Compound & Symmetry & Functional & Remark & Enthalpy of formation [eV/atom] \\
\hline
LaY2Al & Immm, #71 & r²SCAN & - & -0.19 \\
RuCoPbO6 & P312, #149 & r²SCAN & - & -1.11 \\
Mn2ZnAs2 & P-3m1, #164 & r2SCAN+D4 & - & -0.32 \\
TaTi5Fe2 & P-4m2 & r2SCAN-L & doubtful: it includes the strain energy of another functional's geometry & 0.03 \\
Cu2AuIn & P4/mmm, #123 & GGA-PBEsol & - & -0.08 \\
Pd2BiAs & P2_1/c, #14 & r²SCAN & - & -0.30 \\
ordered Mg0.5Zn0.5Ir & C2/m, #12 & r²SCAN & - & -0.26 \\
La2CuIn7 & P4mm, #99 & r²SCAN & - & -0.44 \\